Calculated properties

Co2Pt2Rh3 (space group R3m) by PBEsol+DMFT -> electronic heat capacity coefficient 66.052 mJ/(mol K²)
TiZn2Si (space group #12) by PBEsol+DMFT -> electronic heat capacity coefficient 2.916 mJ/(mol K²)
TiIr2In (space group #123), in the unit cell of ScIr2In by PBEsol+DMFT -> electronic heat capacity coefficient 6.464 mJ/(mol K²)
Rh2Ni(10-10) slab (space group #164), 4.6-Å-thick slab by PBEsol+DMFT -> electronic heat capacity coefficient 23.811 mJ/(mol K²)
CrRuFe2P4 (space group Pm) by PBEsol+DMFT -> electronic heat capacity coefficient 40.952 mJ/(mol K²)
LaRu (space group P63/mmc), (11-20) surface, 4.9 Å film by PBEsol+DMFT -> electronic heat capacity coefficient 4.178 mJ/(mol K²)
TiAl3N4 (space group #221) by PBEsol+DMFT -> electronic heat capacity coefficient 4.448 mJ/(mol K²)
TiRuAl (space group #63) by PBEsol+DMFT -> electronic heat capacity coefficient 4.461 mJ/(mol K²)
Cr6InP (space group Pm-3), on the lattice of Cr6AlP by PBEsol+DMFT -> electronic heat capacity coefficient 17.112 mJ/(mol K²)
Hf4ZrRh (space group #123) by PBEsol+DMFT -> electronic heat capacity coefficient 14.178 mJ/(mol K²)
Sc2PtPdGa4(010) slab (space group #38), 6.3-Å-thick slab by PBEsol+DMFT -> electronic heat capacity coefficient 13.760 mJ/(mol K²)
Co5Si3 (space group #65) by PBEsol+DMFT -> electronic heat capacity coefficient 21.080 mJ/(mol K²)
Ir3NiAu (space group #13), (2,2) superlattice by PBEsol+DMFT -> electronic heat capacity coefficient 19.470 mJ/(mol K²)
Fe2PdB2 (space group #127) by PBEsol+DMFT -> electronic heat capacity coefficient 59.15 mJ/(mol K²)
Mn4GaSi3 (space group #146) by PBEsol+DMFT -> electronic heat capacity coefficient 72.192 mJ/(mol K²)
Hf6CoSe2 (space group #189) by PBEsol+DMFT -> electronic heat capacity coefficient 11.547 mJ/(mol K²)
ScIrRhAl (space group I-4m2) by PBEsol+DMFT -> electronic heat capacity coefficient 0.976 mJ/(mol K²)
Ir2Co4AlGa5 (space group #139) by PBEsol+DMFT -> electronic heat capacity coefficient 24.12 mJ/(mol K²)
TiGa2 (space group #65) by PBEsol+DMFT -> electronic heat capacity coefficient 2.940 mJ/(mol K²)
HfVS2Se2 (space group #12) by PBEsol+DMFT -> electronic heat capacity coefficient 28.470 mJ/(mol K²)
MoMn2Al, (110)-oriented film, ~8 Å thick by PBEsol+DMFT -> electronic heat capacity coefficient 48.36 mJ/(mol K²)
RuCo5 (space group #65) by PBEsol+DMFT -> electronic heat capacity coefficient 52.338 mJ/(mol K²)
MoCu5 (space group Cmmm) by PBEsol+DMFT -> electronic heat capacity coefficient 9.132 mJ/(mol K²)
CoTeI (space group Pmmn), sheet, 1 layer by PBEsol+DMFT -> electronic heat capacity coefficient 3.411 mJ/(mol K²)